| compound | space group | system | method | remark | result |
|---|---|---|---|---|---|
| GaSiSe3 | P-31m, trigonal | - | r2SCAN+rVV10 | - | B0 36 GPa |
| Na2InPuI6 | R3, rhombohedral | - | r2SCAN+rVV10 | - | local magnetic moment on Pu 4.94 Bohr magnetons |
| Fm-3m Rb2TeCl6(100) on P42/mnm SnO2(110) | - | - | r2SCAN+rVV10 with HSE06 band edges | - | valence band lineup (Rb2TeCl6 measured from SnO2) 0.433 eV; conduction band lineup (Rb2TeCl6 measured from SnO2) 0.655 eV |
| AgPO3 | P21/c | Sr on Ag's site | HSE06 | - | transition level (−/+) above Ev 3.11 eV; transition level (−/+) below Ec 0.71 eV |
| SrSe3 | P-42_1m, tetragonal | - | r2SCAN+rVV10 | - | V/N 26 A^3/atom |
| Sr2MgMn2P2O2 | I-4m2, tetragonal | - | r2SCAN | - | total magnetic moment per atom 0.0 Bohr magnetons per atom |
| Bi2TeS2 | R3m, rhombohedral | S-on-Bi antisite, site 3a at 0 0 0 | r2SCAN+rVV10 with HSE06 band edges | - | donor level (0/+) above Ev 0.70 eV; donor level (0/+) below Ec 0.46 eV; acceptor level (−/0) above Ev 0.71 eV; acceptor level (−/0) below Ec 0.45 eV |
| HfZr2Ru3 | P4/mmm | -3% uniaxial strain along [001] | OFR2 | - | computed energy band gap 0.0 eV |
| Cs2MnF5 | P4/mmm, tetragonal | - | r2SCAN+U | - | E_above_hull 0.0 meV atom⁻¹; crystallographic density Dx 3.97 g/cm³ |
| Au2InAsSe4 | P1, triclinic | - | r2SCAN+rVV10 | - | B0 24 GPa |
| YAgP2S6 | P-31c, trigonal | - | r2SCAN+rVV10 | - | me* 1.40 mₑ |
| YBi3O4Se2 | Amm2, orthorhombic | +0.5% biaxial strain in the (001) plane | r2SCAN+rVV10 | - | V/N 18 A^3/atom |
| La2SiBr2 | P-3m1, trigonal | - | r2SCAN + SOC | - | valence-band spin-splitting energy 0.00 meV; valence-band spin-splitting coefficient α 0.00 eV Å; SOC-induced conduction-band spin splitting 0.00 meV; linear spin-splitting coefficient of the conduction band 0.00 eV Å |
| LiNiUSe3 | P2_1/m, monoclinic | - | r2SCAN | - | Drude plasma frequency 1.20 eV; Fermi velocity vF (rms) 1.63 ×10⁵ m/s; product of electrical resistivity ρ and carrier mean free path λ 62.0 ×10⁻¹⁶ Ω m²; lowest plasma frequency ωp 0.36 eV; Drude plasma energy (maximum over directions) 1.48 eV; ρ × λ (best axis) 36.1 ×10⁻¹⁶ Ω m² |
| Mg8Pd9Sn8 | F-43m, cubic | - | r2SCAN | - | formation energy per atom -0.6 eV/atom |
| Cr(PO4)F | P-1 | - | r2SCAN+U | - | Curie point temperature 47 K; TMF 63 K; Curie-Weiss temperature θCW 63 K; width of the magnon spectrum 29 meV; spin-wave stiffness 61 meV Å²; exchange stiffness parameter 0.61 pJ/m |
| Li2ReCl6 | R-3 | - | r2SCAN+rVV10 | - | E_above_hull 0.0 meV atom⁻¹; E_coh per atom 3.61 eV/atom; crystallographic density Dx 3.59 g/cm³; formation enthalpy with spin-orbit coupling -1.477 eV/atom |
| IrCu | P4/nmm | - | HSE06 | - | mean density of states in a window of roughly ±0.2 eV centred on EF 0.418 states/eV per atom; mean Fermi velocity ⟨vF⟩ 4.631 10⁵ m/s |
| MnBi(10-10)/ZnTe(110) | - | - | r2SCAN+rVV10 | - | shortest distance across the interface 2.72 Å; interfacial dipole shift -0.04 eV |
| largely disordered Al3Ni on amorphous HfO2 with 4.5 O/nm² between them | - | - | r2SCAN with HSE06 band edges | a learned potential made the glass; doubtful | p-type SBH 4.516 eV |
| Zn2SeS | P-4m2, tetragonal | - | HSE06 | - | computed energy band gap 2.8 eV |
| InAl3N2P2 | P3m1 | - | vdW-DF-cx | - | mean density of states in a window of roughly ±0.2 eV centred on EF 0.094 states/eV per atom |
| Co3Mn(PO4)4 | Pm | - | HSE06 | - | magnitude of the largest Mn magnetic moment within atomic spheres 3.27 Bohr magnetons; magnitude of the largest Co magnetic moment within atomic spheres 3.07 Bohr magnetons; magnitude of the largest O magnetic moment within atomic spheres 0.15 Bohr magnetons |
| Co2GaGe | Fm-3m, cubic | neutral Ge-on-Co antisite, 32-atom cell, from the pure elements | LDA | doubtful | ΔEf 3.2 eV |
| Ca2Hf3O8 | C2/m | (31-1) surface, ending in O over O and HfO, from the bulk band edges | HSE06 | - | surface electron affinity χ 1.8 eV |
| Ge4Se9 | Pca2_1, orthorhombic | - | r2SCAN+rVV10 | - | elastic constant C44 5.3 GPa; elastic constant C55 5.1 GPa; elastic constant C66 15.3 GPa |
| NaZnCl3 | C2/c, monoclinic | - | HSE06 | - | computed minimum vertical gap between the valence and conduction bands 5.82 eV; computed SOC-corrected band gap 5.81 eV |
| Zr2CSe | R3m, rhombohedral | - | r2SCAN | - | interband contribution to ε2 at 0.5 eV 25; interband contribution to ε2 at 0.75 eV 36; interband contribution to ε2 at 1 eV 37; interband contribution to ε2 at 1.25 eV 25; interband contribution to ε2 at 1.5 eV 18; interband contribution to ε2 at 2 eV 12 |
| Sc2Zr3Zn2 | R3m, rhombohedral | - | r2SCAN | - | unscreened free-carrier plasma energy ħω_p 1.48 eV; minimum unscreened ħω_p over polarizations 1.12 eV; lowest volume plasmon energy Ep 14.26 eV; percentage of solar radiation absorbed by an opaque slab 40 %; VLT (10 nm film) 16 %; spectral width of the hyperbolic regime 0.00 eV |
| Ba2BiFeO6 | Fm-3m, cubic | - | r2SCAN+U | - | total magnetic moment per atom 0.0 Bohr magnetons per atom |
| Ni2RhSe4 | Imma, orthorhombic | - | r2SCAN | - | Curie point temperature 109 K; TMF 151 K; Curie-Weiss temperature θCW -139 K; width of the magnon spectrum 325 meV |
| Cs2PtCl4 | P4/mmm, tetragonal | - | r2SCAN+rVV10 | - | elastic constant C11 21.1 GPa; elastic constant C12 4.5 GPa; elastic constant C13 11.6 GPa; elastic constant C33 25.0 GPa; elastic constant C44 10.4 GPa; elastic constant C66 6.4 GPa |